r2SCAN+rVV10 run on V₂CrS₆ (vanadium chromium sulfide) (space group P-31m) (remark: another spin order may be lower) finished: total spin moment per formula unit = 4.05 μB
r2SCAN+rVV10 run on CsAgPuTe3 (space group Cmcm) finished: total spin moment per formula unit = 0.00 μB
DFT (r2SCAN) run on Ti-Rh-Zn compound Ti₄Rh₃Zn (space group P4/mmm) finished: total spin moment per formula unit = 0.00 μB
DFT (r2SCAN) run on NbMn2Ni9 (space group P4/mmm) (remark: the magnetic order is undecided) finished: total spin moment per formula unit = 11.18 μB